r2SCAN and r2SCAN+rVV10 run on SrCaMgAs2 (space group Cmc21) finished: largest electro-optic tensor element r_ij = 2.29 pm/V, maximum n³r = 48.6 pm/V, max. EO figure of merit n³r/ε_r (ε_r parallel to the field) = 2.88 pm/V
r2SCAN run on CoRh6Pt2 (space group C2/m) finished: mean Co Bader volume = 9.9 Å3, mean Rh Bader volume = 13.8 Å3, mean Pt Bader volume = 16.1 Å3
r2SCAN run on BaNiCuGe (barium nickel copper germanide) (space group R3m) finished: interband imaginary permittivity ε″ at 3 eV = 6.4, interband imaginary permittivity ε″ at 5 eV = 5.9
HSE06 run on Na₃TmY₂S₆ (sodium thulium yttrium sulfide) (space group C2/m) (remark: 4f levels left out) finished: computed bandgap energy = 3.3 eV
r2SCAN+D3(BJ) run on full-Heusler TiPd₂Sn(110) surface, 4.5 Å film finished: surface energy = 1.7 J/m^2
r2SCAN run on Rb₂NaAsO₄ (space group P2₁/m) finished: As–O nearest-neighbor distance = 1.69 angstrom, Na–O nearest-neighbor distance = 2.25 angstrom, Rb–O nearest-neighbor distance = 2.78 angstrom
r2SCAN run on BN (boron nitride) (space group P6₃/mmc) finished: ρ = 2.21 g/cc, formation energy ΔE_cp relative to the most competing phases = -1220 meV/atom, cohesive energy E_c = 6.87 eV atom⁻¹ [experiment: density = 2.27 g/cm³ (hexagonal, ceramic, sintered), cohesive energy = 6.6 eV per atom (hexagonal)]
r2SCAN+rVV10 run on CsNaSn₂I₆ (cesium sodium tin iodide) (space group R3) finished: formation energy = -0.9 eV atom⁻¹
r2SCAN run on HfZrNi₂Cu₂In₂ (space group P4̄m2) finished: 3d-projected electron count per Cu site in the occupied bands = 9.7, E_F-referenced center of mass of the occupied Cu 3d partial DOS = -3.48 eV, 5s-projected electron count per In site in the occupied bands = 1.1, E_F-referenced center of mass of the occupied In 5s partial DOS = -6.75 eV, 5p-projected electron count per In site in the occupied bands = 2.7, E_F-referenced center of mass of the occupied In 5p partial DOS = -3.18 eV
r2SCAN run on intermetallic SrCa₆La (space group C2/m) finished: formation energy = 0.0 eV atom⁻¹
PET-OMat-S (machine-learned potential) run on intermetallic La₂Ir₃CuZn₄ (space group P4̄m2) finished: G_VRH = 22.72 GPa, E_VRH = 63.66 GPa, C11 = 137.0 GPa, C12 = 82.26 GPa, C13 = 96.93 GPa, C33 = 142.5 GPa
r2SCAN+rVV10 run on C18H6Br2N2O2 (space group P21/c) finished: oxygen electric field gradient (V_zz) = -17.8 ×10²¹ V/m², EFG asymmetry parameter η at the O site = 0.35, magnitude of C_Q(O) = 11.0 MHz, position of the highest-frequency peak in the oxygen NQR spectrum = 3.23 MHz, nitrogen electric field gradient (V_zz) = -10.1 ×10²¹ V/m², EFG asymmetry parameter η at the N site = 0.39